Simulation summary

crystal & space group & case & functional & remark & result & measured \\
\hline
Sn0.65In0.35O1.825 glass & - & - & r2SCAN+rVV10 & a learned potential made the glass & vibrational entropy at 300 K 2.47 k_B per atom; zero-point energy 66.2 meV/atom & - \\
ScZr3Ti2 & P-62m & - & r2SCAN & - & energy above hull 68 meV/atom; cohesive energy 5.02 eV/atom; states at Fermi level 0.70 per eV per atom; unenhanced Sommerfeld coefficient 9.84 mJ/(mol K²); density 5.26 g/cm³ & - \\
La3O4Br & Cmcm & - & r2SCAN & - & isochoric heat capacity (50 K) 49.6 J/(mol K); isochoric heat capacity (100 K) 99.2 J/(mol K); isochoric heat capacity (200 K) 153.6 J/(mol K); isochoric heat capacity (298 K) 174.4 J/(mol K); isochoric heat capacity (600 K) 192.8 J/(mol K); isochoric heat capacity (1000 K) 196.8 J/(mol K) & - \\
YSc5Ru4 & P4/mmm & - & r2SCAN & - & energy above hull 51 meV/atom; cohesive energy 5.42 eV/atom; states at Fermi level 0.70 per eV per atom; unenhanced Sommerfeld coefficient 16.4 mJ/(mol K²); density 6.35 g/cm³ & - \\
TiPd8Al2 & Immm & - & r2SCAN & - & energy above hull 44 meV/atom; cohesive energy 4.72 eV/atom; states at Fermi level 0.42 per eV per atom; unenhanced Sommerfeld coefficient 10.8 mJ/(mol K²); density 9.62 g/cm³ & - \\
TiNb4C4 & C2/m & - & r2SCAN, harmonic & - & ratio of the lowest phonon gap's upper edge to its lower (1 if there is no gap) by r2SCAN 1.52; zero-point energy by r2SCAN 73.8 meV per atom; vibrational entropy at 298 K by r2SCAN 147.6 J/(mol K) & - \\
Ca4PtGa12 & Im-3m & - & a learned potential, quasi-harmonic to first order, at constant pressure, on a structure that the potential relaxed and DFT didn't & - & heat capacity at constant pressure at 300 K by a learned potential 422 J/(mol K) & - \\
La4YSc3Se8 & R-3m & - & r2SCAN & - & energy above hull 37 meV/atom; cohesive energy 5.29 eV/atom; states at Fermi level 0.54 per eV per atom; unenhanced Sommerfeld coefficient 20.5 mJ/(mol K²); density 5.93 g/cm³ & - \\
Ti3NbIn2 & P-3m1 & - & r2SCAN & - & energy above hull 0.0 meV/atom; cohesive energy 4.44 eV/atom; states at Fermi level 0.70 per eV per atom; unenhanced Sommerfeld coefficient 9.90 mJ/(mol K²); density 7.04 g/cm³ & - \\
Pb2O3 & Cmcm & - & r2SCAN+rVV10 & - & vibrational entropy (50 K) 23.5 J/(mol K); vibrational entropy (100 K) 53.5 J/(mol K); vibrational entropy (200 K) 106.0 J/(mol K); vibrational entropy (298 K) 146.0 J/(mol K); vibrational entropy (600 K) 226.0 J/(mol K); vibrational entropy (1000 K) 288.0 J/(mol K) & Pb2O3 (P21/c): standard entropy 152 J/(mol K) (298.15 K) \\
amorphous Fe43Co34B15Ta8 & - & - & r2SCAN & a learned potential made the glass & vibrational entropy at 300 K 3.22 k_B per atom; zero-point energy 44.8 meV/atom & - \\
B2 FeSi & - & P = 12 GPa & r2SCAN & - & mean linear thermal expansion coefficient at 300 K 6.559 10⁻⁶/K; mean Grüneisen parameter at 300 K 1.870; heat capacity at constant pressure at 300 K 40.68 J/(mol K); entropy at 298.15 K 33.60 J/(mol K) & FeSi (P213) at ambient pressure: linear thermal expansion coefficient 12.7 10⁻⁶/K (293 to 1343 K), heat capacity 47.8 J/(mol K) (298.16 K); FeSi (ε, P213) at ambient pressure: standard entropy 11 cal/(mol K) (298 K) \\
Ti4Mo3 & Cm & (010) plane strained biaxially by -1% & PBEsol+DMFT & - & electronic heat capacity coefficient γ 23.261 mJ/(mol K²) & - \\
BaGa2Te2S2 & Cccm & - & r2SCAN+rVV10 & - & isochoric heat capacity (50 K) 68.6 J/(mol K); isochoric heat capacity (100 K) 117.6 J/(mol K); isochoric heat capacity (200 K) 154.0 J/(mol K); isochoric heat capacity (298 K) 164.5 J/(mol K); isochoric heat capacity (600 K) 172.2 J/(mol K); isochoric heat capacity (1000 K) 173.6 J/(mol K) & - \\
SrCa2P2 & P-3m1 & - & PBEsol & - & lowest optical phonon at the zone centre (negative if imaginary) 109.1 cm⁻¹; mean electronic relative permittivity 6.935; mean linear thermal expansion coefficient at 300 K 12.74 10⁻⁶/K; mean Grüneisen parameter at 300 K 1.147; heat capacity at constant pressure at 300 K 118.25 J/(mol K); entropy at 298.15 K 163.00 J/(mol K) & - \\
MnSbO4 & Cmmm & - & r2SCAN+U & - & isochoric heat capacity (50 K) 10.8 J/(mol K); isochoric heat capacity (100 K) 37.8 J/(mol K); isochoric heat capacity (200 K) 82.2 J/(mol K); isochoric heat capacity (298 K) 108.6 J/(mol K); isochoric heat capacity (600 K) 136.8 J/(mol K); isochoric heat capacity (1000 K) 144.6 J/(mol K) & - \\
Ta4GaP & P4/mcc & - & r2SCAN & - & energy above hull 50 meV/atom; cohesive energy 6.87 eV/atom; states at Fermi level 0.48 per eV per atom; unenhanced Sommerfeld coefficient 6.72 mJ/(mol K²); density 14.19 g/cm³; formation energy with spin-orbit coupling -0.543 eV/atom & - \\
LiCeU2Se4 & P2/m & - & r2SCAN & - & energy above hull 18 meV/atom; cohesive energy 5.00 eV/atom; states at Fermi level 0.46 per eV per atom; unenhanced Sommerfeld coefficient 8.64 mJ/(mol K²); density 7.61 g/cm³; formation energy with spin-orbit coupling -1.656 eV/atom & - \\
Y8Ni2S & C2/m & - & r2SCAN & - & energy above hull 38 meV/atom; cohesive energy 4.64 eV/atom; states at Fermi level 0.73 per eV per atom; unenhanced Sommerfeld coefficient 18.8 mJ/(mol K²); density 4.81 g/cm³ & - \\
La2RhPtSi4 & Amm2 & - & r2SCAN & - & energy above hull 85 meV/atom; cohesive energy 5.68 eV/atom; states at Fermi level 0.46 per eV per atom; unenhanced Sommerfeld coefficient 8.64 mJ/(mol K²); density 7.45 g/cm³; formation energy with spin-orbit coupling -0.969 eV/atom & - \\
zircon-type ScVO4 & I41/amd & - & PBEsol & - & lowest optical phonon at the zone centre (negative if imaginary) 97.50 cm⁻¹; mean linear thermal expansion coefficient at 300 K 5.458 10⁻⁶/K; mean Grüneisen parameter at 300 K 1.000; heat capacity at constant pressure at 300 K 111.06 J/(mol K); entropy at 298.15 K 110.82 J/(mol K) & linear thermal expansion coefficient 4.05 10⁻⁶/K (zircon, along a, 293 to 1473 K, high-temperature XRD) \\
BaRu2Sb2 & I4/mmm & - & PBEsol+DMFT & - & electronic heat capacity coefficient γ 3.940 mJ/(mol K²) & - \\
Nb4Mo5 & P-3m1 & - & r2SCAN & - & energy above hull 0.0 meV/atom; cohesive energy 6.12 eV/atom; states at Fermi level 0.51 per eV per atom; unenhanced Sommerfeld coefficient 10.71 mJ/(mol K²); density 9.48 g/cm³ & - \\
Ti2FeAl3 & P63/mmc & (10-10) facet, slab thickness = 4.4 Å & PBEsol+DMFT & - & electronic heat capacity coefficient γ 41.070 mJ/(mol K²) & - \\
NiAg2CuO4 & P2/m & - & PBEsol+DMFT & - & electronic heat capacity coefficient γ 15.696 mJ/(mol K²) & - \\
Y4InGe3 & Pmm2 & - & r2SCAN & - & energy above hull 45 meV/atom; cohesive energy 4.69 eV/atom; states at Fermi level 0.52 per eV per atom; unenhanced Sommerfeld coefficient 9.84 mJ/(mol K²); density 5.93 g/cm³ & - \\
Ti2FeCo2IrAl2 & P-4m2 & - & r2SCAN & - & energy above hull 24 meV/atom; cohesive energy 5.40 eV/atom; states at Fermi level 0.25 per eV per atom; unenhanced Sommerfeld coefficient 4.80 mJ/(mol K²); density 8.36 g/cm³; formation energy with spin-orbit coupling -0.669 eV/atom & - \\
LaCr2SiGeC & P4mm & - & PBEsol+DMFT & - & electronic heat capacity coefficient γ 36.498 mJ/(mol K²) & - \\
LaCoGa2 & Cmmm & - & r2SCAN & - & energy above hull 101 meV/atom; cohesive energy 4.10 eV/atom; states at Fermi level 0.58 per eV per atom; unenhanced Sommerfeld coefficient 5.44 mJ/(mol K²); density 7.01 g/cm³ & - \\
Sc4Co3In & P4/mmm & - & r2SCAN & - & energy above hull 1 meV/atom; cohesive energy 4.47 eV/atom; states at Fermi level 0.29 per eV per atom; unenhanced Sommerfeld coefficient 5.44 mJ/(mol K²); density 5.64 g/cm³ & - \\
Ta4Cr2Ge3C3 & C2/c & - & r2SCAN & - & energy above hull 68 meV/atom; cohesive energy 6.46 eV/atom; states at Fermi level 0.44 per eV per atom; unenhanced Sommerfeld coefficient 12.4 mJ/(mol K²); density 11.2 g/cm³; formation energy with spin-orbit coupling -0.353 eV/atom & - \\
LaYMg14 & P-6m2 & - & r2SCAN & - & energy above hull 99 meV/atom; cohesive energy 1.98 eV/atom; states at Fermi level 0.63 per eV per atom; unenhanced Sommerfeld coefficient 23.8 mJ/(mol K²); density 2.37 g/cm³ & - \\